First-principles data

According to r2SCAN, harmonic, Ti3MoGa2 (space group Cmmm) has a maximum phonon wavenumber at the r2SCAN level of 331 cm⁻¹, a lowest r2SCAN vibrational frequency among modes that double the unit cell (negative for an imaginary mode) of 48 cm⁻¹ and a r2SCAN upper-to-lower edge frequency ratio of the lowest phonon band gap (1 if no gap) of 1.00.